Simulation summary

Crystal  Symmetry  System  Functional  Result
BiAlS$_{2}$ (111)  C2/c  top layer 2 S, then Bi  r2SCAN  surface energy 0.3 J m⁻²
Mn2Pt6B  Fm-3m  -  r2SCAN  lightness in the CIE L*a*b* color space 83; CIELAB a* -2; CIE 1976 b* coordinate 5; C*$_{ab}$ 5
NiInGaF$_{6}$  P312  -  r²SCAN+U  ratio of bulk modulus to shear modulus 2.93; speed of longitudinal sound waves 3.88 km/s; transverse speed of sound 1.88 km/s; average acoustic velocity 2.11 km/s; T$_{D}$ 251 K; minimum lattice thermal conductivity 0.68 W/m-K
La2Zn5Si  Cmcm  -  r2SCAN  shortest Zn–Si bond length 2.47 angstrom; smallest zinc–zinc separation d$_{min}$ 2.52 angstrom; shortest La–Zn bond length 3.12 angstrom